DFT results

When wurtzite ZnTe is calculated with PBE, the volume of the conventional unit cell is 117.4 Å³ and the number of atoms in the cell is 4.
When AlInO2 in I4mm is calculated with SevenNet-l3i5 (machine-learned potential), the conventional cell volume is 126.3 Å³ and the number of formula units Z is 2.
We ran PBEsol+D3(BJ) on cubic Ga4C in No. 215 and found that its unit cell volume (Z = 1) is 77.23 Å³.
We ran SOGGA on tetragonal Zn2Au5Ag in No. 139 and found that its volume of the unit cell (16 atoms) is 255.1 Å³.
When hexagonal SnAu3 in No. 194 is calculated with PET-OMat-S (machine-learned potential), the conventional cell volume (Z = 2) is 160.6 Å³ and the volume per atom is 20.08 Å³.
We ran PBEsol on cubic GaFeMnMo in No. 216 and found that its cell volume is 194.4 Å³ and its number of formula units Z is 4.
We ran SevenNet-l3i5 (machine-learned potential) on Sn2Te2Se in Cmc21 and found that its volume of the conventional unit cell (Z = 4) is 621.7 Å³.
We ran MACE-MPA-0 (machine-learned potential) on orthorhombic Cu4CaLi in No. 65 and found that its unit cell volume (12 atoms) is 193.4 Å³.
We ran r²SCAN on Ni2CuZn4 in I4/mmm and found that its unit cell volume is 183.7 Å³ and its number of atoms in the cell is 14.
We ran LDA on tetragonal Zn4Sb2S in No. 123 and found that its unit cell volume (Z = 1) is 150.3 Å³ and its volume per atom is 21.47 Å³.
When monoclinic MnTeO4 in No. 13 is calculated with r2SCAN+U, the unit-cell volume is 141.8 Å³, the number of atoms in the cell is 12 and the volume per atom is 11.82 Å³.
We ran r²SCAN on cubic double perovskite UZnBa2O6 and found that its cell volume V is 592.4 Å³ and its number of formula units Z is 4.
When orthorhombic Cu2Ni3Co5 in No. 38 is calculated with EAM (force field), the unit cell volume is 224.3 Å³ and the number of atoms in the cell is 20.
We ran r²SCAN on rhombohedral NpCa2NaO6 in No. 146 and found that its volume of the unit cell (hexagonal axes) is 432.9 Å³, its number of formula units Z is 3 and its volume per atom is 14.43 Å³.
We ran PBE+D3(BJ) on rhombohedral GaAlIn2O6 in No. 146 and found that its unit-cell volume (hexagonal axes) is 326.2 Å³, its number of formula units Z is 3 and its volume per atom is 10.87 Å³.
When monoclinic RuAgF7 in No. 5 is calculated with r²SCAN, the unit cell volume (36 atoms) is 613.8 Å³.